Simulation summary

| compound | space group | case | theory | calculated E_g [eV] | experimental value |
|---|---|---|---|---|---|
| CuBiS2 | Pnma, #62 | at 3 GPa | WC | 0.53 | CuBiS2 (Pnma) at ambient pressure: band gap 1.65 eV |
| RbK2In3Br6 | C2/m, #12 | - | HSE06 | 3.36 | - |
| La5Sn3As | P6_3/mcm, #193 | - | HSE06 | 0.00 | - |
| Ni3SnN | Pm-3m, #221 | +1.5% biaxial strain in the (111) plane | LDA | 0.00 | - |
| BaPtS3 | P63/mmc | - | HSE06 | 1.56 | - |
| SrMn(AsO4)2 | C2/m, #12 | - | HSE06 | 3.47 | - |
| CrHCl4 | C2/c, #15 | - | HSE06 | 4.11 | - |
| PbTi3O7 | P2_1/m, #11 | -3% uniaxial strain along [100], other dimensions held | HSEsol | 3.19 | - |
| Li3Al2VO6 | C2/m | - | HSE06 | 3.19 | - |
| MgHg2Zn3Te6 | P3m1, #156 | - | evGW0@PBEsol | 1.07 | - |
| ReMo3O12 | Im-3m, #229 | - | PBEsol | 0.00 | - |
| Mg2FePtO6 | R3 | - | HSE06 | 0.00 | - |
| La4Bi2AsS | Imma | - | r²SCAN+rVV10 | 0.00 | - |
| Ag3NbO4 | C2/c, #15 | - | HSE06 | 2.09 | - |
| Ra2CdO2Cl2 | C2/m, #12 | - | HSE06 | 4.46 | - |
| Ba6SrPtSn8O24 | Amm2, #38 | - | r²SCANh | 1.65 | - |